At the r²SCAN level, tetragonal ScTa<sub>4</sub>Fe<sub>5</sub> (space group P4/mmm, no. 123) shows a unit-cell volume (Z = 1) of 145.0 Å³.
According to PET-OMAD-S (machine-learned potential), LiMoS2 (space group R-3m) has a unit-cell volume (hexagonal axes, Z = 3) of 177.3 Å³.
At the PBE level, calcite LuBO3 (space group R-3c) shows a unit-cell volume (hexagonal axes, 30 atoms) of 348.1 Å³.
According to r²SCAN, orthorhombic Na<sub>2</sub>PH (space group Cmcm, no. 63) has a unit-cell volume (16 atoms) of 321.6 Å³ and a volume per atom of 20.10 Å³.
At the r²SCAN level, tetragonal ThHf<sub>24</sub>Si<sub>7</sub>O<sub>64</sub> (space group P-42m, no. 111) shows a unit-cell volume (Z = 1) of 1030 Å³.
At the r²SCAN+rVV10 level, CuMg2InS4 (space group I-42m) shows a unit-cell volume (16 atoms) of 347.4 Å³.
At the r²SCAN level, monoclinic Mg<sub>2</sub>Hf<sub>2</sub>GeO<sub>8</sub> (space group C2, no. 5) shows a unit-cell volume of 309.0 Å³, a number of formula units Z of 2 and a volume per atom of 11.89 Å³.
According to PBE, antiperovskite Sc<sub>3</sub>InC has a unit-cell volume (Z = 1) of 94.44 Å³.
According to r²SCAN, Ti2Ni2Sn (space group P42/mnm) has a unit-cell volume (20 atoms) of 293.6 Å³.
According to r²SCAN, orthorhombic Ga<sub>3</sub>NAsSb (space group Imm2, no. 44) has a unit-cell volume of 241.2 Å³ and a number of atoms in the cell of 12.
According to HSE06, TaRhAgCu (space group F-43m) has a unit-cell volume (16 atoms) of 242.3 Å³.
At the r²SCAN level, monoclinic Ba<sub>4</sub>Al<sub>6</sub>O<sub>13</sub> (space group C2, no. 5) shows a unit-cell volume (46 atoms) of 763.1 Å³.
At the r²SCAN level, tetragonal NaLi<sub>2</sub>TlTe<sub>3</sub> (space group P4/mmm, no. 123) shows a unit-cell volume of 226.1 Å³ and a number of formula units Z of 1.
At the r²SCAN level, orthorhombic Ni<sub>2</sub>Rh<sub>2</sub>Al<sub>5</sub>Si<sub>3</sub> (space group Fmm2, no. 42) shows a unit-cell volume (48 atoms) of 713.1 Å³.
At the MACE-MPA-0 (machine-learned potential) level, Cs4SnTeS3 (space group R3m) shows a unit-cell volume (hexagonal axes) of 1261 Å³ and a number of formula units Z of 3.
According to r²SCAN, orthorhombic PrIrPt (space group Imma, no. 74) has a unit-cell volume (Z = 4) of 227.3 Å³ and a volume per atom of 18.94 Å³.
At the LDA level, tetragonal InB<sub>3</sub>P<sub>4</sub> (space group I-42m, no. 121) shows a unit-cell volume of 224.1 Å³ and a number of formula units Z of 2.
At the rev-vdW-DF2 level, trigonal BTe (space group P-3m1, no. 164) shows a unit-cell volume (4 atoms) of 83.93 Å³.
At the PET-OMat-S (machine-learned potential) level, hexagonal Y<sub>3</sub>AgZn<sub>3</sub>Si<sub>2</sub> (space group P-62m, no. 189) shows a unit-cell volume of 177.5 Å³, a number of atoms in the cell of 9 and a volume per atom of 19.72 Å³.
At the LAK level, hexagonal Rb<sub>2</sub>CdZnSb<sub>2</sub> (space group P-6m2, no. 187) shows a unit-cell volume of 226.2 Å³, a number of formula units Z of 1 and a volume per atom of 37.70 Å³.
At the r²SCAN+SOC level, orthorhombic Ba<sub>2</sub>Cd<sub>3</sub>AuGe<sub>4</sub> (space group C222, no. 21) shows a unit-cell volume (Z = 2) of 485.4 Å³.
According to HSE06, tetragonal Sc<sub>2</sub>PdGa<sub>2</sub> (space group P4/mbm, no. 127) has a unit-cell volume of 182.2 Å³ and a number of formula units Z of 2.
According to r²SCAN, BaIrNiSi2 (space group I-4m2) has a unit-cell volume (Z = 2) of 201.4 Å³.
According to SCAN, Ge1 S4 Se4 Sn2 Ti1 (space group No. 5) has a unit-cell volume (24 atoms) of 677.1 Å³ and a volume per atom of 28.21 Å³.